Calculated properties

[DFT-HSE06] tetragonal RbLiCl₂ (P4/nmm): unit cell volume = 212.1 Å³, number of formula units Z = 2
[r2SCAN+D4] bismuthinite (Bi₂S₃) (Pnma): unit cell volume (20 atoms) = 505.8 Å³